First-principles data

Within r2SCAN+D4, TaBSe [R-3m, no. 166] is found to have an exfoliation energy (E_exf) of 19.7 meV Å⁻² and an exfoliation energy without dispersion correction of 4.69 meV Å⁻². Pt2Te [Cmcm, no. 63] was studied in r2SCAN+rVV10, where its exfoliation energy (E_exf) equals 36.6 meV Å⁻², its energy per atom required to isolate a layer from the bulk equals 95 meV atom⁻¹, its density of states D(E_F) of the free-standing layer equals 0.65 per eV per atom, its monolayer work function equals 3.89 eV and its monolayer thickness t (top to bottom atomic plane) equals 5.58 Å. AsS2 [C2/m, no. 12] was studied in r2SCAN+rVV10, where its exfoliation energy (E_exf) equals 19.7 meV Å⁻², its energy per atom required to isolate a layer from the bulk equals 89 meV atom⁻¹, its interlayer binding energy without relaxation of the isolated layer equals 23.7 meV Å⁻² and its ionisation energy of the monolayer equals 5.55 eV. Within r2SCAN+rVV10, Ni2CoSe6 [C2/m, no. 12] is found to have an exfoliation energy (E_exf) of 26.1 meV Å⁻², an energy per atom required to isolate a layer from the bulk of 94 meV atom⁻¹, an interlayer binding energy without relaxation of the isolated layer of 34.2 meV Å⁻², an exfoliation energy E_exf referenced to a more stable stacking sequence of 33.0 meV Å⁻² and a density of states D(E_F) of the free-standing layer of 0.26 per eV per atom. BiSbTe2S [R3m] was studied in r2SCAN+rVV10, where its exfoliation energy (E_exf) equals 19.1 meV Å⁻², its energy per atom required to isolate a layer from the bulk equals 59 meV atom⁻¹ and its work function difference ΔΦ between the two faces of the monolayer equals 0.13 eV. Within r2SCAN+rVV10, TlRhF6 [C2/m, no. 12] is found to have an exfoliation energy (E_exf) of 22.1 meV Å⁻², an energy per atom required to isolate a layer from the bulk of 74 meV atom⁻¹ and an ionisation energy of the monolayer of 7.43 eV. Within r2SCAN+rVV10, As [Cmce, no. 64] is found to have an exfoliation energy (E_exf) of 27.2 meV Å⁻², an energy per atom required to isolate a layer from the bulk of 115 meV atom⁻¹, an ionisation energy of the monolayer of 4.92 eV and an electron affinity of the monolayer of 3.87 eV. SnS2 [P63mc] was studied in r2SCAN+rVV10, where its exfoliation energy (E_exf) equals 15.8 meV Å⁻², its energy per atom required to isolate a layer from the bulk equals 61 meV atom⁻¹ and its ionisation energy of the monolayer equals 7.11 eV.